Computed values

| compound | symmetry | theory | result |
|---|---|---|---|
| Cs2LiAsI6 | Fm-3m | r²SCAN+rVV10 | nearest neighbours (As–I) 2.86 Å; nearest neighbours (Li–I) 2.95 Å; nearest neighbours (Cs–I) 4.11 Å |
| V2Mo3Al | C2/m | DFT (r2SCAN) | nearest neighbours (V–Mo) 2.60 Å; nearest neighbours (Mo–Al) 2.67 Å |